DFT results

LaMo6Se4S4 in P1 was studied in r2SCAN, where its unit cell volume equals 301.5 Å³ and its number of formula units Z equals 1. CsNa2Th4Mg6P6N4F in I4/mmm was studied in r2SCAN, where its unit cell volume (Z = 2) equals 973.9 Å³. Cu2In2Se3S in C2 was studied in PBEsol, where its unit cell volume equals 371.0 Å³, its number of formula units Z equals 2 and its volume per atom equals 23.19 Å³. Within HSEsol, BaSb2Te4 in Pnma is found to have a unit-cell volume of 960.7 Å³ and a number of atoms in the cell of 28.